Q: What does TASK give for BSb (P42/mnm) (+2.4% shear strain between [110] and [001])?
A: The harmonic average of the effective mass of holes over crystal directions is 0.241 m_0.

Q: What does PBEsol give for MgZrCoIn (F-43m) (on the lattice of MgZrIrIn)?
A: The harmonic average of the effective mass of holes over crystal directions is 1.106 m_0, the VRH shear modulus G is 37.48 GPa, the polycrystalline Young's modulus (Hill) is 98.62 GPa, the elastic constant C<sub>44</sub> is 51.58 GPa and the polycrystalline Poisson's ratio ν (Hill average) is 0.316.

Task: estimate the PBEsol result for BaSr2Al4O9 (R-3m) (remark: doubtful).
Answer: harmonic average of the effective mass of holes over crystal directions 1.264 m_0

Q: What does PBEsol give for tetragonal ScSi<sub>2</sub>NbO<sub>8</sub> (I-4, No. 82)?
A: The harmonic average of the effective mass of holes over crystal directions is 1.423 m_0, the VRH shear modulus G is 102.5 GPa, the polycrystalline Young's modulus (Hill) is 268.3 GPa, the elastic constant C<sub>11</sub> is 454.2 GPa and the elastic constant C<sub>12</sub> is 190.0 GPa.

Q: What does LDA give for KPbF3 (Pmmn) (remark: doubtful)?
A: The harmonic average of the effective mass of holes over crystal directions is 2.394 m_0.

Task: estimate the r²SCAN result for Ca2OsBiO6 (R-3) (remark: doubtful).
Answer: harmonic average of the effective mass of holes over crystal directions 1.853 m_0

Q: What does r²SCAN give for AlO (Imm2) (on the lattice of GaO)?
A: The harmonic average of the effective mass of holes over crystal directions is 1.377 m_0, the VRH shear modulus G is 49.92 GPa, the polycrystalline Young's modulus (Hill) is 126.9 GPa, the polycrystalline Poisson's ratio ν (Hill average) is 0.271 and the polycrystalline P-wave velocity is 8.278 km s⁻¹.

Task: estimate the PBEsol result for MgAl2HfO6 (R3) (remark: doubtful).
Answer: harmonic average of the effective mass of holes over crystal directions 1.093 m_0

Q: What does TM give for monoclinic K<sub>2</sub>MgZnSTe<sub>2</sub> (Cm, No. 8) (remark: doubtful)?
A: The harmonic average of the effective mass of holes over crystal directions is 0.555 m_0.

Task: estimate the r²SCAN result for monoclinic Mg<sub>2</sub>Si<sub>2</sub>PAs<sub>3</sub> (C2, No. 5).
Answer: harmonic average of the effective mass of holes over crystal directions 0.292 m_0

Task: estimate the r²SCAN result for cubic magnesium beryllium selenide MgBe<sub>3</sub>Se<sub>4</sub> (P-43m, No. 215).
Answer: harmonic average of the effective mass of holes over crystal directions 0.457 m_0, VRH shear modulus G 37.64 GPa, polycrystalline Young's modulus (Hill) 95.94 GPa, elastic constant C<sub>11</sub> 107.4 GPa and elastic constant C<sub>12</sub> 52.61 GPa

Q: What does rev-vdW-DF2 give for orthorhombic S (Pnnm, No. 58) ((001) plane strained biaxially by +1.5%)?
A: The harmonic average of the effective mass of holes over crystal directions is 1.208 m_0, the E<sub>strained</sub> − E<sub>unstrained</sub> is 0.684 meV per atom and the mean in-plane stress (negative in compression) is 0.352 GPa.